Computed values

crystal & symmetry & case & method & result & measured \\
\hline
cotunnite-type CaF$_2$ & - & - & G0W0+BSE & binding energy of the lowest direct exciton 1.739 eV; energy of the lowest bright exciton 10.21 eV; refractive index at 589 nm with excitons 1.494 & CaF2 (Fm-3m): exciton binding energy = 1 eV (single crystal, from exciton peak to conduction band bottom, spectra accuracy about 0.6 eV, X-ray emission/quantum yield spectra), refractive index = 1.43 (mean index) \\
strontium indium tantalum oxide Sr$_2$InTaO$_6$ & Fm$\bar{3}$m & on the lattice of Sr2FeTaO6 & G0W0+BSE & binding energy of the lowest direct exciton 1.170 eV; energy of the lowest bright exciton 5.839 eV; refractive index at 589 nm with excitons 2.008 & - \\
magnesium molybdenum nitride Mg$_3$MoN$_4$ & Pmn2$_1$ & +1.5% biaxial strain in the (010) plane & HSE06+BSE & binding energy of the lowest direct exciton 0.881 eV; energy of the lowest bright exciton 3.760 eV; refractive index at 589 nm with excitons 2.429 & - \\
InAl4N5 & R-3m & at 8 GPa & HSE06+BSE & binding energy of the lowest direct exciton 0.323 eV; refractive index at 589 nm with excitons 2.367 & - \\